Simulation summary

crystal  space group  functional  remark  average altermagnetic splitting ⟨ΔE⟩ from HSE06 [eV]
tetragonal K2CuCl4  P42/mnm, #136  HSE06  -  0.020
triclinic Cu5Cr2O10  P-1, #2  a test of r²SCAN+U's magnetic order (no splitting calculated)  not an altermagnet  0.000
tetragonal ScIrO4  I41md, #109  HSE06  -  0.139